Computed values

r²SCAN+rVV10 run on MgInI3 [Cmcm, orthorhombic] finished: net magnetic moment = 0.00 μB per formula unit
DFT-r2SCAN run on YZr9O20 [P1, triclinic] finished: magnetic moment = 1.00 μB per formula unit
r²SCAN+rVV10 run on C8H16Cl2CuHg2N8 [P-1, triclinic] finished: net moment per formula unit = 1.00 μB
DFT-r2SCAN run on NbWB [Cmcm] finished: magnetic moment per formula unit = 0.00 μB
HSE06+D3 run on HgBr2 [I-42d, tetragonal] finished: net magnetic moment = 0.00 μB/formula unit
r²SCAN+rVV10 run on Na4SnSb3 [Fmm2, orthorhombic] finished: net magnetic moment = 0.00 μB/formula unit
DFT-r2SCAN run on Sr2SiH [P21/m, monoclinic] finished: total spin moment = 0.00 μB/formula unit
DFT-PBE run on Sr2CuCoO6 [P4/mmm] (remark: another spin order may be lower) finished: total magnetization = 3.07 μB per formula unit
r²SCAN+rVV10 run on LiYMgTe3 [P6322, hexagonal] finished: net moment per formula unit = 0.00 μB
r²SCAN+rVV10 run on PdHfS4 [P-3m1, trigonal] finished: magnetic moment = 0.00 μB per formula unit
DFT-PBE run on SrFe2AuGe [P4/nmm, tetragonal] finished: net magnetic moment = 0.00 μB/formula unit
DFT-r2SCAN run on KBaNb2N4 [P4mm, tetragonal] finished: magnetic moment = 0.00 μB per formula unit
optB88-vdW run on CuSnF6 [I4/m, tetragonal] (remark: another spin order may be lower) finished: net moment = 1.00 μB/formula unit
vdW-DF2 run on RbNaRuF6 [P312, trigonal] (remark: another spin order may be lower) finished: magnetic moment = 2.00 μB per formula unit
r²SCANh run on LiSrN [Pnma, orthorhombic] finished: magnetic moment = 0.00 μB/formula unit
AM05 run on C14 ScMn2 [P63/mmc, hexagonal] finished: total spin moment = 0.00 μB/formula unit